First-principles data

- Sn2GePb (P3m1): PBE cell volume 139.4 Å³, number of formula units Z 1, volume per atom 34.86 Å³